DFT results

Calculations on Co on Ti's site in Ca2Ti3O8 (C2/m) (site 2a at 0 0 0, in the growth that favours it most) with r2SCAN with HSE06 band edges (remark: further charges may be stable) yield an energy of formation for net charge 0 with the electron chemical potential at the VBM of 0.96 eV, an energy of formation for net charge -1 with the electron chemical potential at the VBM of 3.08 eV and an energy of formation for net charge -2 with the electron chemical potential at the VBM of 6.50 eV.

Calculations on the N$_{S}$ defect in SnCdCu$_{2}$Te$_{3}$S (Cm, #8) (at the chemical potential limit most favorable to the defect) with r2SCAN+rVV10 with HSE06 band edges yield an energy of formation for net charge 0 with the electron chemical potential at the VBM of 2.96 eV and an energy of formation for net charge -1 with the electron chemical potential at the VBM of 2.99 eV.